DFT (r2SCAN) run on orthorhombic Ni2As (Cmc21) finished: per-atom electron population of the occupied Ni(3d) states = 8.9, normalized first moment of the occupied Ni 3d projected density of states about E_F = -2.06 eV, per-atom electron population of the occupied As(4s) states = 1.6, normalized first moment of the occupied As 4s projected density of states about E_F = -12.54 eV, per-atom electron population of the occupied As(4p) states = 3.8, normalized first moment of the occupied As 4p projected density of states about E_F = -5.19 eV
DFT (r2SCAN) run on tetragonal PtPdSb (P4/nmm) finished: per-atom electron population of the occupied Sb(5p) states = 3.2, normalized first moment of the occupied Sb 5p projected density of states about E_F = -4.69 eV
DFT (r2SCAN) run on orthorhombic ZnAg2Ba2O2Se2 (Cmce) finished: per-atom electron population of the occupied O(2p) states = 5.3, VBM-referenced center of mass of the occupied O 2p partial DOS = -2.37 eV, per-atom electron population of the occupied Se(4p) states = 5.1, VBM-referenced center of mass of the occupied Se 4p partial DOS = -2.28 eV
DFT (r2SCAN) run on Mg2Rh2Ge3 (C2/m) finished: per-atom electron population of the occupied Rh(4d) states = 8.6, normalized first moment of the occupied Rh 4d projected density of states about E_F = -3.17 eV, per-atom electron population of the occupied Ge(4s) states = 1.5, normalized first moment of the occupied Ge 4s projected density of states about E_F = -9.24 eV, per-atom electron population of the occupied Ge(4p) states = 3.0, normalized first moment of the occupied Ge 4p projected density of states about E_F = -4.00 eV
r²SCAN+rVV10 run on tetragonal SrK8Te6 (I-42m) finished: per-atom electron population of the occupied K(3p) states = 6.0, normalized first moment of the occupied K 3p projected density of states about E_F = -13.68 eV, per-atom electron population of the occupied Te(5s) states = 1.8, normalized first moment of the occupied Te 5s projected density of states about E_F = -9.22 eV, per-atom electron population of the occupied Te(5p) states = 5.1, normalized first moment of the occupied Te 5p projected density of states about E_F = -0.76 eV
DFT (r2SCAN) run on double perovskite IrInSr2O6 finished: per-atom electron population of the occupied O(2p) states = 5.0, VBM-referenced center of mass of the occupied O 2p partial DOS = -3.45 eV
r²SCAN+rVV10 run on triclinic Fr3SbH2 (P-1) finished: per-atom electron population of the occupied Sb(5s) states = 1.7, VBM-referenced center of mass of the occupied Sb 5s partial DOS = -7.77 eV, per-atom electron population of the occupied Sb(5p) states = 4.3, VBM-referenced center of mass of the occupied Sb 5p partial DOS = -0.77 eV, per-atom electron population of the occupied H(1s) states = 1.4, VBM-referenced center of mass of the occupied H 1s partial DOS = -2.84 eV
DFT (r2SCAN) run on Y2Hf4In3N3 (C2/c) finished: per-atom electron population of the occupied Y(4d) states = 1.9, normalized first moment of the occupied Y 4d projected density of states about E_F = -2.67 eV, per-atom electron population of the occupied Hf(5d) states = 2.7, normalized first moment of the occupied Hf 5d projected density of states about E_F = -3.01 eV, per-atom electron population of the occupied In(5s) states = 1.1, normalized first moment of the occupied In 5s projected density of states about E_F = -6.20 eV
DFT (r2SCAN) run on orthorhombic PtEr2 (Pnma) finished: per-atom electron population of the occupied Er(5d) states = 2.1, normalized first moment of the occupied Er 5d projected density of states about E_F = -2.13 eV, per-atom electron population of the occupied Pt(5d) states = 8.9, normalized first moment of the occupied Pt 5d projected density of states about E_F = -3.74 eV
DFT (r2SCAN) run on NaCuHfSe2S (Cmcm) finished: per-atom electron population of the occupied Cu(3d) states = 9.7, VBM-referenced center of mass of the occupied Cu 3d partial DOS = -2.54 eV, per-atom electron population of the occupied Hf(5d) states = 2.7, per-atom electron population of the occupied Se(4p) states = 4.8, VBM-referenced center of mass of the occupied Se 4p partial DOS = -3.13 eV, per-atom electron population of the occupied S(3p) states = 4.9
r²SCAN+rVV10 run on monoclinic ordered Rb0.5K0.5InCl2 (P2/m) finished: per-atom electron population of the occupied In(5p) states = 0.8, per-atom electron population of the occupied Cl(3p) states = 5.6, VBM-referenced center of mass of the occupied Cl 3p partial DOS = -2.44 eV
DFT (r2SCAN) run on monoclinic NiTi2P (P21/m) finished: per-atom electron population of the occupied Ti(3d) states = 3.0, normalized first moment of the occupied Ti 3d projected density of states about E_F = -1.91 eV, per-atom electron population of the occupied Ni(3d) states = 8.8, normalized first moment of the occupied Ni 3d projected density of states about E_F = -2.65 eV, per-atom electron population of the occupied P(3p) states = 3.9, normalized first moment of the occupied P 3p projected density of states about E_F = -4.58 eV
DFT (r2SCAN) run on hexagonal Sn3Ti2Zr3 (P63/mcm) finished: per-atom electron population of the occupied Sn(5p) states = 3.1, normalized first moment of the occupied Sn 5p projected density of states about E_F = -2.88 eV
DFT (r2SCAN) run on tetragonal In2Ti4C (I41/amd) finished: per-atom electron population of the occupied C(2p) states = 3.4, normalized first moment of the occupied C 2p projected density of states about E_F = -3.75 eV
r²SCAN+rVV10 run on monoclinic Tl4SClF (P21/m) finished: per-atom electron population of the occupied Tl(6s) states = 1.8, VBM-referenced center of mass of the occupied Tl 6s partial DOS = -4.43 eV, per-atom electron population of the occupied Tl(6p) states = 0.8, VBM-referenced center of mass of the occupied Tl 6p partial DOS = -3.38 eV, per-atom electron population of the occupied S(3p) states = 4.6, VBM-referenced center of mass of the occupied S 3p partial DOS = -1.62 eV
DFT (r2SCAN) run on Ti6IrSn2 (P-62m) finished: per-atom electron population of the occupied Sn(5p) states = 3.2, normalized first moment of the occupied Sn 5p projected density of states about E_F = -3.08 eV
DFT (r2SCAN) run on monoclinic CaVO6P (P21/c) finished: per-atom electron population of the occupied V(3d) states = 2.9, VBM-referenced center of mass of the occupied V 3d partial DOS = -3.38 eV, per-atom electron population of the occupied P(3p) states = 1.0, VBM-referenced center of mass of the occupied P 3p partial DOS = -5.03 eV, per-atom electron population of the occupied O(2p) states = 4.9, VBM-referenced center of mass of the occupied O 2p partial DOS = -2.60 eV
DFT (r2SCAN) run on orthorhombic TiLa2BaN4 (Cmcm) finished: per-atom electron population of the occupied Ti(3d) states = 2.4, VBM-referenced center of mass of the occupied Ti 3d partial DOS = -2.15 eV, per-atom electron population of the occupied N(2p) states = 4.1, VBM-referenced center of mass of the occupied N 2p partial DOS = -1.51 eV
r²SCAN+rVV10 run on GaAl2Sb3 (Cc) finished: per-atom electron population of the occupied Sb(5p) states = 3.5, VBM-referenced center of mass of the occupied Sb 5p partial DOS = -2.71 eV
DFT (r2SCAN) run on rhombohedral GaPdMg6Ba2 (R-3m) finished: per-atom electron population of the occupied Ga(4p) states = 4.0, normalized first moment of the occupied Ga 4p projected density of states about E_F = -1.93 eV
DFT (r2SCAN) run on Ag3Mn3VS8 (R-3m) finished: per-atom electron population of the occupied Ag(4d) states = 9.8, normalized first moment of the occupied Ag 4d projected density of states about E_F = -3.81 eV, per-atom electron population of the occupied Mn(3d) states = 5.2, normalized first moment of the occupied Mn 3d projected density of states about E_F = -3.54 eV, per-atom electron population of the occupied V(3d) states = 3.6, normalized first moment of the occupied V 3d projected density of states about E_F = -2.12 eV
r²SCAN+rVV10 run on monoclinic Bi8Pt3Co (P2/m) finished: per-atom electron population of the occupied Co(3d) states = 8.0, normalized first moment of the occupied Co 3d projected density of states about E_F = -1.47 eV, per-atom electron population of the occupied Pt(5d) states = 9.0, normalized first moment of the occupied Pt 5d projected density of states about E_F = -3.74 eV, per-atom electron population of the occupied Bi(6s) states = 1.8, normalized first moment of the occupied Bi 6s projected density of states about E_F = -11.14 eV
DFT (r2SCAN) run on MgNbRuGa (F-43m) finished: per-atom electron population of the occupied Nb(4d) states = 4.5, VBM-referenced center of mass of the occupied Nb 4d partial DOS = -2.16 eV, per-atom electron population of the occupied Ru(4d) states = 7.4, VBM-referenced center of mass of the occupied Ru 4d partial DOS = -2.36 eV, per-atom electron population of the occupied Ga(4s) states = 1.2, VBM-referenced center of mass of the occupied Ga 4s partial DOS = -7.33 eV
DFT (r2SCAN) run on cubic Ga2Pt2O7 (Fd-3m) finished: per-atom electron population of the occupied O(2p) states = 4.8, VBM-referenced center of mass of the occupied O 2p partial DOS = -3.45 eV
DFT (r2SCAN) run on CuAg14Zn (Amm2) finished: per-atom electron population of the occupied Cu(3d) states = 9.8, normalized first moment of the occupied Cu 3d projected density of states about E_F = -2.45 eV, per-atom electron population of the occupied Ag(4d) states = 9.9, normalized first moment of the occupied Ag 4d projected density of states about E_F = -4.85 eV, per-atom electron population of the occupied Zn(3d) states = 10, normalized first moment of the occupied Zn 3d projected density of states about E_F = -7.63 eV
DFT (r2SCAN) run on hexagonal ZnHf4C2S (P-6m2) finished: per-atom electron population of the occupied S(3p) states = 4.6, normalized first moment of the occupied S 3p projected density of states about E_F = -5.39 eV
DFT (r2SCAN) run on monoclinic CuPtPd3 (P21/m) finished: per-atom electron population of the occupied Pd(4d) states = 9.3, normalized first moment of the occupied Pd 4d projected density of states about E_F = -2.67 eV, per-atom electron population of the occupied Pt(5d) states = 9.0, normalized first moment of the occupied Pt 5d projected density of states about E_F = -3.12 eV, per-atom electron population of the occupied Cu(3d) states = 9.8, normalized first moment of the occupied Cu 3d projected density of states about E_F = -1.98 eV
r²SCAN+rVV10 run on Ba6IrBi2 (P21/c) finished: per-atom electron population of the occupied Bi(6p) states = 4.9, normalized first moment of the occupied Bi 6p projected density of states about E_F = -1.86 eV
r²SCAN+rVV10 run on ThSe2I2 (P-1) finished: per-atom electron population of the occupied Th(6d) states = 2.4, per-atom electron population of the occupied Th(5f) states = 0.6, VBM-referenced center of mass of the occupied Th 5f partial DOS = -1.37 eV, per-atom electron population of the occupied Se(4p) states = 4.2, VBM-referenced center of mass of the occupied Se 4p partial DOS = -2.28 eV, per-atom electron population of the occupied I(5p) states = 5.2
DFT (r2SCAN) run on hexagonal Os2Er (P63/mmc) finished: per-atom electron population of the occupied Er(5d) states = 2.2, normalized first moment of the occupied Er 5d projected density of states about E_F = -2.78 eV, per-atom electron population of the occupied Os(5d) states = 6.9, normalized first moment of the occupied Os 5d projected density of states about E_F = -3.09 eV
r²SCAN+rVV10 run on In2HfI4Br2 (C2/m) finished: per-atom electron population of the occupied In(5s) states = 2.0, VBM-referenced center of mass of the occupied In 5s partial DOS = -2.53 eV, per-atom electron population of the occupied In(5p) states = 0.9, per-atom electron population of the occupied Hf(5d) states = 2.6, per-atom electron population of the occupied I(5p) states = 5.2, VBM-referenced center of mass of the occupied I 5p partial DOS = -1.76 eV
DFT (r2SCAN) run on orthorhombic Cs3AsO4 (Pnma) finished: per-atom electron population of the occupied Cs(5p) states = 5.9, VBM-referenced center of mass of the occupied Cs 5p partial DOS = -6.94 eV, per-atom electron population of the occupied As(4s) states = 0.5, VBM-referenced center of mass of the occupied As 4s partial DOS = -7.24 eV, per-atom electron population of the occupied As(4p) states = 1.2, VBM-referenced center of mass of the occupied As 4p partial DOS = -3.55 eV